Simulation summary

Task: estimate the r2SCAN result for AgPd2S3 (P-3m1).
Answer: energy above the convex hull 29 meV per atom, cohesive energy of the solid 3.64 eV atom⁻¹ and theoretical density 6.26 g/cc

Task: estimate the r2SCAN result for the (111) surface of yttrium scandium sulfide (YSc2S4) (Cmmm).
Answer: E_surf 0.64 J/m²

Q: What does HSE06+D3(BJ) give for TaPt3Se8 (C2/m) (at 6 GPa)?
A: The theoretical band gap Eg is 0.00 eV.

Q: What does r2SCAN+rVV10 give for NaCuCrTe3 (P21/m)?
A: The unscreened plasma frequency is 2.35 eV, the vF,rms is 4.27 ×10⁵ m/s, the ρλ is 41.1 ×10⁻¹⁶ Ω m², the plasma frequency along the direction where it is lowest is 0.62 eV, the Drude plasma energy (maximum over directions) is 3.37 eV and the resistivity–mean free path product along the best axis is 20.6 ×10⁻¹⁶ Ω m².

Task: estimate the r2SCAN result for L12 Ni3Pd (111) (Ni3Pd termination above Ni3Pd).
Answer: E_surf 1.76 J/m²

Task: estimate the r2SCAN result for B2O6S (Ibam) (600 K).
Answer: lattice thermal conductivity κL of an individual 100 nm crystallite along the a axis 4.1 W/m·K, lattice thermal conductivity along the b axis within a single 100 nm grain 3.6 W/m·K and single-grain lattice thermal conductivity κl (c axis, 100 nm grain) 5.0 W/m·K

Q: What does r2SCAN give for lithium magnesium plutonium oxide (Li2Mg3PuO6) (C2/m)?
A: The mean atomic volume is 10.3 A^3/atom.

Q: What does r2SCAN+rVV10 give for Ag2HgGeSe4 (I-42m)?
A: The nearest-neighbour Ge–Se distance is 2.38 Å, the nearest-neighbour Ag–Se distance is 2.61 Å and the nearest-neighbour Hg–Se distance is 2.69 Å.

Q: What does r2SCAN with HSE06 band edges give for N_Sb in half-Heusler PdSbY?
A: The no. of unpaired electrons for defect charge 0 is 0.00 and the no. of unpaired electrons for defect charge -1 is 1.

Task: estimate the r2SCAN result for strontium calcium platinum germanide (Sr2CaPt4Ge3) (P-4m2).
Answer: nearest-neighbour Pt–Ge distance 2.46 Å, nearest-neighbour Ca–Pt distance 2.77 Å and nearest-neighbour Sr–Pt distance 3.32 Å

Task: estimate the r2SCAN+rVV10 result for rubidium mercury tin iodide (Rb2Hg2SnI4) (I4/mmm).
Answer: imaginary part of the interband dielectric function at 0.5 eV 2.6, imaginary part of the interband dielectric function at 0.75 eV 30, imaginary part of the interband dielectric function at 1 eV 6.0, imaginary part of the interband dielectric function at 1.25 eV 2.0, imaginary part of the interband dielectric function at 1.5 eV 0.88 and imaginary part of the interband dielectric function at 2 eV 3.3

Task: estimate the MACE-MPA-0 (machine-learned potential) result for SrRhSn (P4/nmm).
Answer: bulk modulus K 39 GPa

Q: What does r2SCAN give for the bismuth–scandium anti-site defect pair in Sc5Bi3 intermetallic (Pnma) (charge: 0)?
A: The formation energy of a pair of neighbouring anti-site defects is 3.03 eV.

Q: What does r2SCAN+rVV10 give for amorphous Sb0.47Te0.24Se0.29 (remark: a learned potential made the glass)?
A: The mean Born charge of Sb is 2.71 e, the mean Born charge of Se is -2.57 e and the mean Born charge of Te is -2.16 e.

Task: estimate the r2SCAN+rVV10 result for Pnma TiSi(001) on P-31m Li2ZrF6(10-11) (remark: this method failed a lab check: work of separation).
Answer: ideal work of separation 0.68 J/m²

Task: estimate the HSE03 result for strontium molybdenum oxide (SrMoO3) (Imma).
Answer: mean atomic volume 12.4 A^3/atom

Task: estimate the PET-MAD-S 1.6 (machine-learned potential) result for Nb2GaC MAX phase (P63/mmc) (+1.2% biaxial strain in the (11-20) plane).
Answer: softest optical mode frequency at q = 0 (negative if unstable) 74.79 cm-1

Q: What does r2SCAN+rVV10 give for Ca(111) on B-ended NbB2(0001) (aluminium diboride structure)?
A: The ideal work of separation is 3.15 J/m², the min(W_sep, 2γ_metal) is 1.12 J/m², the wetting angle is 0 ° and the interface spacing is 1.99 Å.

Task: estimate the r2SCAN+U+rVV10 result for Cl4Cs2I2Mo (I4/mmm).
Answer: 5p orbital population per Cs atom (occupied states) 6.0, occupied Cs 5p band centre relative to the VBM -6.98 eV, 4d orbital population per Mo atom (occupied states) 4.5, occupied Mo 4d band centre relative to the VBM -3.40 eV, 5p orbital population per I atom (occupied states) 5.4 and occupied I 5p band centre relative to the VBM -0.85 eV

Task: estimate the r2SCAN result for lanthanum rhodium iridium arsenide (LaRhIrAs2) (P4/nmm).
Answer: 5d orbital population per La atom (occupied states) 2.2, occupied La 5d band centre relative to EF -2.89 eV, 4f orbital population per La atom (occupied states) 0.2, occupied La 4f band centre relative to EF -2.02 eV, 4d orbital population per Rh atom (occupied states) 8.3 and occupied Rh 4d band centre relative to EF -2.72 eV

Q: What does r2SCAN give for CaAgAl2 intermetallic (R-3m)?
A: The 400–700 nm absorption cross section per volume of a sphere in water in the small-particle limit is 19 μm²/μm³ and the 700–1350 nm absorption cross section per volume of a sphere in water in the small-particle limit is 4.6 μm²/μm³.

Q: What does r2SCAN give for AgAsGe2O6 (C2/c)?
A: The electron effective mass at 7° from the normal to the ab plane is 1.1 mₑ, the electron effective mass along b is 1.2 mₑ and the electron effective mass at 7° from the a axis is 2.5 mₑ.

Task: estimate the r2SCAN result for MgZr9In2 intermetallic (P4/mmm).
Answer: density of states at the Fermi level 0.92 per eV per atom

Q: What does r2SCAN+rVV10 with HSE06 band edges give for Al on Ge's site in PdGeSeS2 (C2/m) (in the growth that favours it most)?
A: The defect formation energy ΔHD,q (q = +1, EF = EV) is 1.75 eV, the defect formation energy ΔHD,q (q = 0, EF = EV) is 1.59 eV and the defect formation energy ΔHD,q (q = -1, EF = EV) is 1.73 eV.